Computed values

CsSrCl3 [P1, triclinic]
functional: DFT (PBE)
volume of the unit cell: 186.5 Å³
number of atoms in the cell: 5
volume per atom: 37.30 Å³

BiPO2Se2 [Cmmm]
functional: MACE-MPA-0 (machine-learned potential)
volume of the unit cell: 233.1 Å³
number of formula units Z: 2

Ti6RuAlC4 [P-6m2, hexagonal]
functional: r2SCAN meta-GGA
volume of the unit cell (Z = 1): 146.6 Å³

NbMoS4 [P-6m2, hexagonal]
functional: rVV10
volume of the unit cell: 115.7 Å³
number of formula units Z: 1
volume per atom: 19.29 Å³